Zr3NiCu2Al3 in P-62m; SevenNet-l3i5 (machine-learned potential); volume of the unit cell 149.0 Å³; number of formula units Z 1; volume per atom 16.55 Å³
ThCo2Ge2 in I4/mmm; r2SCAN; volume of the unit cell (10 atoms) 166.8 Å³
Zn₃Si in No. 194; HSE12s; unit cell volume (Z = 2) 127.3 Å³; volume per atom 15.92 Å³
palladium thiophosphate in No. 164; optB86b-vdW; unit-cell volume 297.2 Å³; number of formula units Z 1